{"formula": "InRhGd", "sg": "P-62m, no. 189", "xc": "r2SCAN", "electrons per atom (filled shells, In 5s)": 1.1, "band centre from the Fermi level (filled shells, In 5s) [eV]": -5.92, "electrons per atom (filled shells, In 5p)": 2.0, "band centre from the Fermi level (filled shells, In 5p) [eV]": -2.54}